Compound & Symmetry & Theory & Result \\
\hline
Hg4CdSe2Te3 & Imm2 & SOGGA & volume of the conventional unit cell 634.7 Å³; number of formula units Z 2 \\
AlGa$_{4}$P$_{4}$Sb & #160 & r2SCAN & volume of the unit cell (hexagonal axes, 30 atoms) 657.1 Å³; volume per atom 21.90 Å³ \\
InAlP$_{2}$ & #156 & HSE06 & conventional cell volume 91.68 Å³; number of formula units Z 1 \\
Y2Sc2InN5 & I4mm & PBEsol & conventional cell volume 256.3 Å³; number of formula units Z 2 \\
KAs$_{4}$O$_{6}$I & #191 & rev-vdW-DF2 & unit cell volume (12 atoms) 223.9 Å³; volume per atom 18.66 Å³ \\
Nd2FeCrO6 & P4/mmm & PET-OMat-S (machine-learned potential) & unit cell volume 118.2 Å³; number of atoms in the cell 10 \\
Cs2CuCl4 & Pnma & revTPSS & cell volume V 961.2 Å³; number of atoms in the cell 28; volume per atom 34.33 Å³ \\
LaAu & #63 & r2SCAN & conventional cell volume 221.8 Å³; number of atoms in the cell 8 \\